Computed values

compound & space group & functional & result \\
\hline
TiV$_{3}$ & P4/nmm, tetragonal & DFT-r2SCAN & volume of the unit cell (Z = 2) 115.4 Å³ \\
Br$_{3}$Rb & Pnma, orthorhombic & DFT-r2SCAN & volume of the unit cell (Z = 4) 577.1 Å³ \\
Li2AcGaSe3S & Cm & SCAN0 & volume of the unit cell 367.2 Å³; number of atoms in the cell 16 \\
MnNi4 & I4/m & DFT-r2SCAN & volume of the unit cell (10 atoms) 111.1 Å³; volume per atom 11.11 Å³ \\
Cu$_{3}$Ga$_{2}$Ni$_{3}$ & Pmmm, orthorhombic & DFT-r2SCAN & volume of the unit cell 92.00 Å³; number of atoms in the cell 8 \\
B1 PbS & - & DFT-r2SCAN & volume of the unit cell 213.3 Å³; number of atoms in the cell 8 \\
Al$_{3}$As$_{2}$P & Cmc2$_{1}$, orthorhombic & PET-OMat-S (machine-learned potential) & volume of the unit cell (Z = 4) 542.0 Å³; volume per atom 22.58 Å³ \\
BaIn$_{2}$Mg$_{4}$ & R$\bar{3}$m, rhombohedral & DFT-r2SCAN & volume of the unit cell (hexagonal axes, Z = 3) 591.6 Å³ \\
ordered PbSnS$_{1.5}$Se$_{0.5}$ & R$\bar{3}$m, rhombohedral & DFT-r2SCAN & volume of the unit cell (hexagonal axes) 630.7 Å³; number of atoms in the cell 24; volume per atom 26.28 Å³ \\
AsGeLu$_{4}$Se$_{2}$ & P2/m, monoclinic & DFT-PBEsol & volume of the unit cell (8 atoms) 177.7 Å³ \\
AlAsNSc & R3m, rhombohedral & BEEF-vdW & volume of the unit cell (hexagonal axes, 24 atoms) 441.1 Å³ \\
In4GaSb3As2 & R3m & PET-MAD-S 1.6 (machine-learned potential) & volume of the unit cell (hexagonal axes, 30 atoms) 931.5 Å³; volume per atom 31.05 Å³ \\
Cu$_{2}$Pd$_{5}$Sn & I4/mmm, tetragonal & DFT-r2SCAN & volume of the unit cell 237.4 Å³; number of formula units Z 2 \\
AtCu & F$\bar{4}$3m, cubic & HSE06+D3 & volume of the unit cell (Z = 4) 234.3 Å³; volume per atom 29.29 Å³ \\
Au$_{4}$Ti & I4/m, tetragonal & DFT-PBEsol & volume of the unit cell (10 atoms) 165.2 Å³; volume per atom 16.52 Å³ \\
HfO2 & Pca21 & PET-OMAD-S (machine-learned potential) & volume of the unit cell 131.1 Å³; number of formula units Z 4 \\
Cr$_{2}$FeN & Cmcm, orthorhombic & DFT-r2SCAN & volume of the unit cell (Z = 4) 172.8 Å³ \\
Ba$_{2}$HfO$_{8}$Zr$_{2}$ & C2/m, monoclinic & DFT-r2SCAN & volume of the unit cell 429.4 Å³; number of formula units Z 2; volume per atom 16.52 Å³ \\
AgPdSn2 & P-3m1 & MACE-MPA-0 (machine-learned potential) & volume of the unit cell 89.87 Å³; number of formula units Z 1; volume per atom 22.47 Å³ \\
AgBiO$_{6}$Ti$_{2}$ & I4mm, tetragonal & DFT-r2SCAN & volume of the unit cell (20 atoms) 254.4 Å³ \\
AuNiSn$_{4}$ & P4/mmm, tetragonal & TM & volume of the unit cell (Z = 1) 132.2 Å³ \\
Cs2Ga2O(BO3)2 & C2221 & DFT-r2SCAN & volume of the unit cell 1002 Å³; number of atoms in the cell 52; volume per atom 19.27 Å³ \\
Ru$_{2}$WZn & Fm$\bar{3}$m, cubic & revTPSS & volume of the unit cell (Z = 4) 223.3 Å³ \\
O$_{6}$P$_{4}$S$_{4}$ & I$\bar{4}$c2, tetragonal & r2SCAN+D4 & volume of the unit cell (56 atoms) 1077 Å³ \\